First-principles data

Q: What does r2SCAN+rVV10 give for the orthorhombic BiSbS$_{4}$(132) surface (space group Cmc2$_{1}$, No. 36)?
A: The E$_{surf}$ is 0.43 J/m².